Q: What does r2SCAN+rVV10 give for CeAgCsCl<sub>6</sub> (P-31c)?
A: The computed band gap E<sub>g</sub> is 0.79 eV.

Q: What does r2SCAN give for Zr3Ti2Rh3 (Immm)?
A: The plasma frequency is 3.91 eV, the root-mean-square Fermi velocity is 3.67 ×10⁵ m/s, the resistivity–mean free path product (ρλ) is 12.7 ×10⁻¹⁶ Ω m², the ħω_p,min is 2.53 eV, the maximum plasma frequency is 4.87 eV and the resistivity–mean free path product along the best axis is 8.29 ×10⁻¹⁶ Ω m².

Task: estimate the r2SCAN with HSE06 band edges result for Ce on Li's site in LiTa3O8 (C2/c) (remark: further charges may be stable).
Answer: (+3/+2) defect level above the top of the valence band 2.90 eV and (+3/+2) defect level below the bottom of the conduction band 2.04 eV

Task: estimate the PBEsol + SOC result for filled skutterudite Pt<sub>4</sub>SrGe<sub>12</sub>.
Answer: plasma frequency 3.2 eV, root mean square electron velocity on the Fermi surface 0.40 ×10⁶ m/s, ω<sub>log</sub> 11 meV, ħω̄_2 15 meV, λ⟨(ħω)²⟩ 200 meV² and phonon energy at 50% of the integrated e-ph coupling strength λ 12 meV

Task: estimate the r2SCAN result for N on O's site next to Sr on La's site in hexagonal La2O3 (P-3m1) (remark: the host may rearrange around N_O–Sr_La(+1); the host may rearrange around N_O(+2)).
Answer: E<sub>b</sub> for N<sub>O</sub><sup>+2</sup> + Sr<sub>La</sub><sup>-1</sup> ⇌ (N<sub>O</sub>-Sr<sub>La</sub>)<sup>+1</sup> (isolated defects minus complex) 0.43 eV

Task: estimate the r2SCAN+rVV10 result for CH7N5O3 (P-1).
Answer: V<sub>zz</sub>(C) 2.62 ×10²¹ V/m² and asymmetry parameter of the electric field gradient at C 0.16

Q: What does r2SCAN+rVV10 with HSE06 band edges give for tetragonal Sr<sub>4</sub>As<sub>2</sub>O (001)/orthorhombic Na<sub>2</sub>PtO<sub>2</sub> (010)?
A: The valence-band edge of Sr<sub>4</sub>As<sub>2</sub>O above that of Na<sub>2</sub>PtO<sub>2</sub> is 1.09 eV and the conduction-band edge of Sr<sub>4</sub>As<sub>2</sub>O above that of Na<sub>2</sub>PtO<sub>2</sub> is -0.35 eV.

Task: estimate the r2SCAN result for CuRhHf<sub>4</sub> (P4/mmm).
Answer: interband part of Im ε(ω) at a photon energy of 0.5 eV 62, interband part of Im ε(ω) at a photon energy of 0.75 eV 55, interband part of Im ε(ω) at a photon energy of 1 eV 36, interband part of Im ε(ω) at a photon energy of 1.25 eV 32, interband part of Im ε(ω) at a photon energy of 1.5 eV 25 and interband part of Im ε(ω) at a photon energy of 2 eV 21

Q: What does r2SCAN give for HfTaNiSi2 (C2/m)?
A: The interband part of Im ε(ω) at a photon energy of 3 eV is 16 and the interband part of Im ε(ω) at a photon energy of 5 eV is 12.

Q: What does r2SCAN+U give for Ti<sub>7</sub>Fe<sub>9</sub>O<sub>24</sub> (P1)?
A: The opposite-spin valence band edge below the VBM is 0.09 eV and the opposite-spin conduction band edge above the CBM is 0.40 eV.

Q: What does r2SCAN give for Pd<sub>6</sub>AgYO<sub>8</sub> (Pm-3)?
A: The DOS at E<sub>F</sub> is 0.16 per eV per atom.

Task: estimate the r2SCAN+rVV10 result for Np<sub>3</sub>PaRb<sub>3</sub>S<sub>8</sub> (R-3m).
Answer: computed band gap E<sub>g</sub> 0.29 eV

Q: What does r2SCAN+U give for VCsOF<sub>3</sub> (Pbam) (T = 300 K)?
A: The cubic-to-harmonic force ratio in percent at classical thermal displacements is 19.

Task: estimate the r2SCAN+rVV10 result for CH<sub>4</sub>N<sub>6</sub> (P2<sub>1</sub>/c).
Answer: B/G ratio 2.52, compressional wave velocity 4.26 km/s, transverse wave speed c<sub>T</sub> 2.17 km/s, average sound speed v<sub>avg</sub> 2.43 km/s, T<sub>Debye</sub> 349 K and minimum lattice thermal conductivity κ<sub>min</sub> 1.1 W/(m·K)

Q: What does r2SCAN give for amorphous Ni–Co–Hf (59 at.% Ni, 26 at.% Co and 15 at.% Hf) (remark: a learned potential made the glass; some cells are partly ordered)?
A: The harmonic c<sub>V</sub> at 500 K is 0.317 J g⁻¹ K⁻¹ and the harmonic c<sub>V</sub> at 600 K is 0.319 J g⁻¹ K⁻¹.

Task: estimate the r2SCAN+rVV10 with HSE06 band edges result for the point defect Ga<sub>Sb</sub> in GaSb (remark: further charges may be stable).
Answer: unpaired electron number in the q = 0 state 0.00, unpaired electron number in the q = -1 state 1 and unpaired electron number in the q = -2 state 0.00

Q: What does r2SCAN give for BiGa2AlS6 (C2/c)?
A: The V<sub>zz</sub>(Bi) is -10.0 ×10²¹ V/m², the asymmetry parameter of the electric field gradient at Bi is 0.15, the absolute value of the nuclear quadrupole coupling constant of bismuth is 102 MHz, the highest Bi NQR frequency is 17.0 MHz, the V<sub>zz</sub>(Ga) is -9.11 ×10²¹ V/m² and the asymmetry parameter of the electric field gradient at Ga is 0.87.

Task: estimate the r2SCAN+rVV10 result for CrN<sub>4</sub>H<sub>10</sub>S<sub>2</sub>O<sub>8</sub> (P-1).
Answer: average QTAIM atomic volume of Cr 10.6 Å^3, average QTAIM atomic volume of N 11.2 Å^3, average QTAIM atomic volume of H 2.5 Å^3, average QTAIM atomic volume of S 3.6 Å^3 and average QTAIM atomic volume of O 15.5 Å^3

Q: What does PBEsol+SOC give for PtCo<sub>3</sub> (I4/mmm)?
A: The net spin moment is 1.34 μ_B/atom.

Q: What does r2SCAN give for Rh<sub>3</sub>Ni<sub>3</sub>MgP<sub>4</sub> (P-6m2)?
A: The DOS at E<sub>F</sub> is 0.39 per eV per atom.

Q: What does r2SCAN+rVV10 with HSE06 band edges give for the point defect Ni<sub>Sb</sub> in orthorhombic BiSbSe<sub>3</sub>?
A: The FWHM at room temperature of the luminescence from electron capture by a centre of charge 0 is 0.36 eV.

Q: What does r2SCAN+rVV10 give for a self-trapped electron polaron in Ba<sub>3</sub>P<sub>2</sub>Se<sub>8</sub> (P2<sub>1</sub>/c) (remark: no self-trapped carrier was found)?
A: The polaron binding energy is 0.00 eV.

Task: estimate the r2SCAN result for Sn<sub>7</sub>Co<sub>2</sub>La<sub>3</sub> (Cmmm).
Answer: elastic modulus c<sub>44</sub> 36.1 GPa, elastic modulus c<sub>55</sub> 50.8 GPa and elastic modulus c<sub>66</sub> 34.8 GPa

Q: What does r2SCAN give for TaSc<sub>2</sub>Ba<sub>3</sub>O<sub>9</sub> (P-3m1)?
A: The Curie point is 140 K, the magnetic transition temperature (MFA) is 235 K, the Weiss constant θ is 235 K and the bandwidth of the spin-wave dispersion is 650 meV.

Task: estimate the LDA result for Pb<sub>2</sub>PtCaO<sub>6</sub> (Cmmm).
Answer: computed band gap E<sub>g</sub> 0.00 eV

Task: estimate the r2SCAN result for Cd<sub>2</sub>Ag<sub>3</sub> (Fdd2).
Answer: ρ<sub>ph</sub>(300 K) along the best-conducting direction (r2SCAN, SOC-corrected where applicable) 5.52 uOhm cm

Q: What does r2SCAN give for Sn<sub>2</sub>PtLa<sub>8</sub> (C2/m)?
A: The Fermi-level DOS including spin-orbit effects is 0.93 per eV per atom.

Q: What does r2SCAN+rVV10 give for AlPSe4 (C2/c)?
A: The electron band mass is 0.82 mₑ.

Q: What does rMGGAC give for rhombohedral Al<sub>4</sub>C<sub>3</sub> (+3.6% [1-100]/[11-20] shear strain)?
A: The direction-averaged hole mass m<sub>h</sub> (harmonic mean) is 0.739 mₑ.

Q: What does HSE03 give for SnZnCuBa (R3m)?
A: The frequency of the lowest Γ-point optical mode (negative values denote imaginary frequencies) is 57.48 cm⁻¹.

Task: estimate the r2SCAN+rVV10 result for InNdBa<sub>3</sub>S<sub>6</sub> (R-3c) (remark: 4f levels left out).
Answer: convex hull distance ΔE<sub>hull</sub> 0.0 meV per atom and density 4.82 g/cm^3

Task: estimate the r2SCAN result for InPt<sub>2</sub>Ba<sub>3</sub> (P2<sub>1</sub>/c).
Answer: average QTAIM atomic volume of Ba 31.8 Å^3, average QTAIM atomic volume of Pt 38.8 Å^3 and average QTAIM atomic volume of In 35.0 Å^3